Computed values

Calculations on La2PdAl [P4/mmm] with r2SCAN meta-GGA yield a real dielectric function ε_1(633 nm) of -7.0 and an imaginary dielectric function ε_2(633 nm) of 24. Calculations on monoclinic Mg4RhGe [C2/c, monoclinic] with r2SCAN meta-GGA yield a real dielectric function ε_1(633 nm) of -4.0 and an imaginary dielectric function ε_2(633 nm) of 23.